First-principles data

When the calcium titanium molybdenum oxide Ca2TiMoO6 (space group #2) is calculated with r2SCAN+U, the heat capacity Cv at 50 K is 20 J/(mol K), the heat capacity Cv at 100 K is 75 J/(mol K), the heat capacity Cv at 200 K is 156 J/(mol K), the heat capacity Cv at 298 K is 196 J/(mol K), the heat capacity Cv at 600 K is 233 J/(mol K) and the heat capacity Cv at 1000 K is 243 J/(mol K).